Calculated properties

1. MnSn2 (I4/mcm): r2SCAN meta-GGA enthalpy of formation 0.0 eV atom⁻¹; vs measured: MnSn2 (tetragonal, I4/mcm): formation enthalpy = -27.4 kJ/mol (298 K)